DFT results

Formula & Space group & Method & Result \\
\hline
Ba$_{2}$Sr$_{3}$Zn$_{4}$ & P2$_{1}$/c & r²SCAN & μ$_{0M}$ 0.010 T \\
Cl$_{8}$CsFe$_{2}$Hg & C2 & r2SCAN+U+rVV10 & μ$_{0M}$ 0.30 T; spin polarization of the density of states at the Fermi level -100 % \\
nordgauite (MnAl$_{2}$(PO$_{4}$)$_{2}$F$_{2}$·5H$_{2}$O) & - & r2SCAN+U & μ$_{0M}$ 0.21 T \\
CsEuO$_{3}$Zn & Cmcm & r²SCAN & μ$_{0M}$ 0.62 T \\
MnNi4In & F-43m & r²SCAN & μ$_{0M}$ 0.87 T; spin polarization of the density of states at the Fermi level -28 % \\
Fe$_{3}$Ga$_{2}$Y & P6/mmm & r²SCAN & μ$_{0M}$ 0.72 T; spin polarization of the density of states at the Fermi level -48 % \\
As$_{2}$CaMnNi & I$\bar{4}$m2 & r²SCAN & μ$_{0M}$ 0.46 T; spin polarization of the density of states at the Fermi level 18 % \\
Ca$_{4}$P & Pm$\bar{3}$m & r2SCAN+rVV10 & μ$_{0M}$ 0.066 T; spin polarization of the density of states at the Fermi level -76 % \\
CoNi$_{2}$Pt & I$\bar{4}$m2 & r²SCAN & μ$_{0M}$ 0.94 T; spin polarization of the density of states at the Fermi level -71 % \\
Ni$_{8}$Rh$_{2}$Ru & C2/m & r²SCAN & μ$_{0M}$ 0.86 T; spin polarization of the density of states at the Fermi level -47 % \\
K$_{2}$NpO$_{6}$Sr$_{2}$ & C2/m & r2SCAN+U & μ$_{0M}$ 0.056 T \\
Ga$_{3}$Y$_{3}$Zn & C2/m & r²SCAN & μ$_{0M}$ 0.049 T; spin polarization of the density of states at the Fermi level 29 % \\
GeLa$_{2}$ & P$\bar{6}$2m & r²SCAN & μ$_{0M}$ 0.25 T; spin polarization of the density of states at the Fermi level 77 % \\
F$_{6}$NaW & C2/m & r2SCAN+U & μ$_{0M}$ 0.086 T \\
CoCs$_{2}$F$_{6}$ & Fm$\bar{3}$m & r2SCAN+U & μ$_{0M}$ 0.066 T \\
NbSi$_{2}$TaY$_{2}$ & P$\bar{4}$m2 & r²SCAN & μ$_{0M}$ 0.12 T; spin polarization of the density of states at the Fermi level 27 % \\